r2SCAN+SOC predicts that VNi4Pt4 in I4/mmm has a spin magnetisation of 0.26 T.
r²SCAN predicts that Pd2Au5Zn5 in C2/m has a states at the Fermi level of 0.29 per eV per atom.